DFT results

Calculations on RbScGa2Cl6 (space group R3, rhombohedral) with r²SCAN+rVV10 yield an electron density of states mass of 14 m_e, an effective density of conduction states at 300 K of 1.3e+21 per cm³, a distance to the next conduction band of 0.00 eV, a hole mass of 1.6 m_e, a hole density of states mass of 1.7 m_e and an effective density of valence states at 300 K of 5.6e+19 per cm³. With r²SCAN+rVV10, we obtain for Sr5Bi2OS (space group P4/mmm, tetragonal) an electron density of states mass of 0.34 m_e, an effective density of conduction states at 300 K of 5e+18 per cm³, a distance to the next conduction band of 0.06 eV, a hole mass of 0.30 m_e, a hole density of states mass of 0.80 m_e and an effective density of valence states at 300 K of 1.8e+19 per cm³. Calculations on SbOCl (space group P2_1/c, monoclinic) with DFT-r2SCAN yield an electron density of states mass of 3.5 m_e, an effective density of conduction states at 300 K of 1.6e+20 per cm³, a distance to the next conduction band of 0.00 eV, a hole mass of 3.0 m_e, a hole density of states mass of 4.1 m_e and an effective density of valence states at 300 K of 2.1e+20 per cm³. With DFT-r2SCAN, we obtain for Fr3NpF7 (space group Cm) an electron density of states mass of 37 m_e, an effective density of conduction states at 300 K of 5.6e+21 per cm³, a distance to the next conduction band of its spin of 0.00 eV, a hole density of states mass of 41 m_e, an effective density of valence states at 300 K of 6.7e+21 per cm³ and a distance to the next valence band of its spin of 0.00 eV. Calculations on cascandite (CaScSi3O8(OH)) with DFT-r2SCAN yield an electron density of states mass of 10 m_e, an effective density of conduction states at 300 K of 8e+20 per cm³, a distance to the next conduction band of 0.00 eV, a hole mass of 7.2 m_e, a hole density of states mass of 7.8 m_e and an effective density of valence states at 300 K of 5.5e+20 per cm³. Calculations on Ba3U2SnS9 (space group P-3m1, trigonal) with r²SCAN+rVV10 yield an electron density of states mass of 13 m_e, an effective density of conduction states at 300 K of 1.2e+21 per cm³, a distance to the next conduction band of its spin of 0.00 eV, a hole mass of 6.9 m_e, a hole density of states mass of 9.5 m_e and an effective density of valence states at 300 K of 7.3e+20 per cm³. Calculations on BaInSb (space group Cm, monoclinic) with r²SCAN+rVV10 yield an electron density of states mass of 0.69 m_e, an effective density of conduction states at 300 K of 1.4e+19 per cm³, a distance to the next conduction band of 0.73 eV, a hole mass of 0.82 m_e, a hole density of states mass of 1.8 m_e and an effective density of valence states at 300 K of 6.2e+19 per cm³. Calculations on CaGa2P2 (space group R-3m, rhombohedral) with DFT-r2SCAN yield an electron density of states mass of 1.6 m_e, an effective density of conduction states at 300 K of 5.3e+19 per cm³, a distance to the next conduction band of 0.16 eV, a hole mass of 0.18 m_e, a hole density of states mass of 0.22 m_e and an effective density of valence states at 300 K of 2.6e+18 per cm³. Calculations on C8H15ClN2O (space group P-1, triclinic) with r²SCAN+rVV10 yield an electron density of states mass of 6.7 m_e, an effective density of conduction states at 300 K of 4.3e+20 per cm³, a distance to the next conduction band of 0.09 eV, a hole mass of 5.0 m_e, a hole density of states mass of 7.3 m_e and an effective density of valence states at 300 K of 4.9e+20 per cm³. Calculations on Sr2ZnIrO6 (space group P-1, triclinic) with DFT-r2SCAN yield an electron density of states mass of 2.6 m_e, an effective density of conduction states at 300 K of 1.1e+20 per cm³, a distance to the next conduction band of its spin of 0.23 eV, a hole mass of 2.1 m_e, a hole density of states mass of 1.9 m_e and an effective density of valence states at 300 K of 6.7e+19 per cm³. With r²SCAN+U, we obtain for MgZn6V12O24 (space group P1, triclinic) an electron density of states mass of 12 m_e, an effective density of conduction states at 300 K of 1.1e+21 per cm³, a distance to the next conduction band of its spin of 0.07 eV, a hole density of states mass of 16 m_e, an effective density of valence states at 300 K of 1.6e+21 per cm³ and a distance to the next valence band of its spin of 0.00 eV. With r²SCAN+rVV10, we obtain for C10H21ClN2O (space group P2_1, monoclinic) an electron density of states mass of 11 m_e, an effective density of conduction states at 300 K of 8.8e+20 per cm³, a distance to the next conduction band of 0.00 eV, a hole mass of 3.9 m_e, a hole density of states mass of 5.0 m_e and an effective density of valence states at 300 K of 2.8e+20 per cm³.